Calculated properties

Q: What does r²SCAN give for GdAuPb (F-43m)?
A: The volume-specific absorption cross-section σ_abs/V of a small sphere in H₂O (400–700 nm) is 13 μm²/μm³ and the volume-specific absorption cross-section σ_abs/V of a small sphere in H₂O (700–1350 nm) is 2.6 μm²/μm³.

Task: estimate the r²SCAN+U result for FeSbO2 (R-3m).
Answer: magnetic moment 0.00 Bohr magnetons per atom

Q: What does r²SCAN+U give for K3Ca2WO6 (C2/m)?
A: The convex hull distance ΔE_hull is 51 meV per atom and the crystal density is 4.44 g/cm^3.

Task: estimate the r²SCAN+rVV10 result for C6H8Be2F6N4 (C2/c).
Answer: average Bader volume per Be atom 1.3 Å³, average Bader volume per C atom 9.7 Å³, average Bader volume per N atom 12.1 Å³, average Bader volume per H atom 3.3 Å³ and average Bader volume per F atom 15.3 Å³

Task: estimate the r²SCAN result for AgZnVO4 (I-4).
Answer: highest linear electro-optical (Pockels) coefficient 3.76 pm/V, maximum electro-optic figure of merit n³r 28.3 pm/V and largest n³r divided by the dielectric constant along the field 3.52 pm/V

Task: estimate the HSE result for TlThF5 (P21/c).
Answer: calculated band gap E_g 5.88 eV

Q: What does DFT-LDA give for CoFe2Si (Fm-3m)?
A: The E_form is -0.32 eV atom⁻¹.

Task: estimate the r²SCAN result for Fe2B3 (P63/mmc).
Answer: occupation n_3d per Fe atom 6.9, centroid of the occupied Fe 3d PDOS (E_F = 0) -2.71 eV, occupation n_2p per B atom 2.4 and centroid of the occupied B 2p PDOS (E_F = 0) -5.19 eV

Experimentally, Li2Pd3B (P4332) has a = 6.753 Å (filled β-Mn type).
Task: estimate the GGA-PBE result for Li2Pd3B (P4332).
Answer: unit-cell edge length a 6.818 Å

Q: What does PBEsol+DMFT give for Nb2SSeTe2 (P3m1) (P3m1-type order, 31% pairs of dissimilar atoms)?
A: The largest lasting magnetic moment of any d shell in the paramagnetic regime is 0.307 μB, the highest instantaneous on-site magnetic moment of the d electrons is 1.736 μB and the quasiparticle mass enhancement is 1.189.

Q: What does r²SCAN give for the neutral Co vacancy in TaCo2Cu (P4/mmm) (pure-element reservoirs, 32-atom supercell)?
A: The defect formation energy is 1.86 eV.

Task: estimate the r²SCAN+rVV10 result for Nb2NiSe2S4 (C2/m) (600 K).
Answer: lattice thermal conductivity along the a axis within a single 100 nm grain 0.74 W/m·K, b-axis κ_ph within one 100 nm crystallite 10 W/m·K and lattice thermal conductivity along the c axis within a single 100 nm grain 3.0 W/m·K

Q: What does r²SCAN give for Cu4Si (Imma)?
A: The Bader partial charge averaged over Cu sites is -0.01 e and the Bader partial charge averaged over Si sites is 0.03 e.

Q: What does r²SCAN with HSE06 band edges give for substitutional Si on the Al site in Al5As3S3 (Pmm2) (1a site at (0, 0, 0))?
A: The no. of unpaired e⁻ (charge +1) is 0.00, the no. of unpaired e⁻ (charge 0) is 1 and the no. of unpaired e⁻ (charge -1) is 0.00.

Q: What does vdW-DF2 give for MgNi2Ga (P4/mmm)?
A: The DOS within ~0.2 eV of E_F is 0.619 states/eV per atom, the average electron speed at the Fermi level is 4.653 10⁵ m/s, the G_VRH is 30.77 GPa, the Hill-averaged Young's modulus is 83.17 GPa, the c11 is 106.6 GPa and the c12 is 91.17 GPa.

Q: What does r²SCAN+rVV10 give for Rb2BiNpTe4 (P2/m)?
A: The volume is 38.6 A^3/atom.

Q: What does r²SCAN give for NiMnPdS4 (Imma)?
A: The occupation n_3p per S atom is 4.6 and the centroid of the occupied S 3p PDOS (E_F = 0) is -4.27 eV.

Task: estimate the r²SCAN+rVV10 result for the antifluorite-structured lithium oxide (111)–silver(111) interface (remark: this method failed a lab check: a work of adhesion's change between two substrates).
Answer: work of interfacial separation per unit area 0.57 J/m^2, adhesion energy W_ad (capped at twice the metal's surface energy) 0.57 J/m^2 and Young's contact angle 123 degrees

Task: estimate the r²SCAN result for BeW6O12 (R-3).
Answer: volume 12.2 A^3/atom

Task: estimate the r²SCAN+rVV10 with HSE06 band edges result for NaInS2(10-14) covered by tetragonal yttrium disilicide (001) (remark: this method failed a lab check: a barrier's change between two metals on one substrate).
Answer: Φ_Bn 0.86 eV and Φ_Bp 1.94 eV

Q: What does r²SCAN give for VCu2Au8 (C2/m)?
A: The magnetic moment is 0.00 Bohr magnetons per atom.

Q: What does GGA-PBEsol give for LuAuO2 (P63/mmc) (remark: without LO-TO splitting)?
A: The highest Γ-point phonon frequency is 689 cm⁻¹.

Q: What does MACE-MPA-0 (machine-learned potential) give for Ca4As2ClI (R3m) (R3m-type order, 10% pairs of dissimilar atoms)?
A: The volume is 29.8 A^3/atom.

In the lab, Na2Te (Fm-3m) shows a = 7.329 Å (antifluorite).
Q: What does B3LYP give for Na2Te (Fm-3m)?
A: The unit-cell edge length a is 7.348 Å.